At the r²SCAN level, bismuth dissolved at low concentration in cubic Hf2C (Fd-3m) (remark: it replaces Hf; with a chemical potential of 0.0 eV for the replaced atom) shows a ΔH_sol (elemental solute reference) of 4.05 eV. At the r²SCAN level, a dilute Si solute in Co2Al5 (P63/mmc) (remark: it replaces Al; with a chemical potential of -0.24 eV for the replaced atom) shows a ΔH_sol (elemental solute reference) of -0.14 eV. At the r²SCAN level, a dilute Al solute in chalcopyrite CuInSe2 (I-42d) (remark: it replaces In; with a chemical potential of -1.78 eV for the replaced atom) shows a ΔH_sol (elemental solute reference) of -2.46 eV. At the r²SCAN level, gallium dissolved at low concentration in orthorhombic Ru5Si3 (Pbam) (remark: it replaces Si; with a chemical potential of -1.32 eV for the replaced atom) shows a ΔH_sol (elemental solute reference) of -0.37 eV. According to r²SCAN, a dilute Al solute in D023-ZrGa3 (I4/mmm) (remark: it replaces Ga; with a chemical potential of -0.16 eV for the replaced atom) has a ΔH_sol (elemental solute reference) of -0.30 eV. At the r²SCAN level, aluminum dissolved at low concentration in tetragonal La3V2N6 (I4/mmm) (remark: it replaces V; with a chemical potential of -2.29 eV for the replaced atom) shows a ΔH_sol (elemental solute reference) of -1.79 eV. At the r²SCAN level, a dilute Si solute in Ti3AlC2 (P63/mmc) (remark: it replaces Al; with a chemical potential of -0.78 eV for the replaced atom) shows a ΔH_sol (elemental solute reference) of -1.02 eV. According to r²SCAN, the dilute Sr_Ta defect in θ-tantalum mononitride (P-6m2) (remark: with a chemical potential of -1.59 eV for the replaced atom) has a ΔH_sol (elemental solute reference) of 3.79 eV. According to r²SCAN, niobium dissolved at low concentration in tetragonal CaRu2Ge2 (I4/mmm) (remark: it replaces Ge; with a chemical potential of -1.0 eV for the replaced atom) has a ΔH_sol (elemental solute reference) of 0.40 eV. According to r²SCAN, a dilute Ba solute in YSi2 (P6/mmm) (remark: it replaces Y; with a chemical potential of -1.93 eV for the replaced atom) has a ΔH_sol (elemental solute reference) of -0.48 eV. According to r²SCAN, manganese dissolved at low concentration in epsilon-hafnium(II) hydride (remark: it replaces Hf; with a chemical potential of -0.38 eV for the replaced atom) has a ΔH_sol (elemental solute reference) of 1.08 eV. According to r²SCAN, tin dissolved at low concentration in tetragonal Sc2Ru5GaSi2 (P4/mbm) (remark: it replaces Ga; with a chemical potential of -1.02 eV for the replaced atom) has a ΔH_sol (elemental solute reference) of -0.81 eV.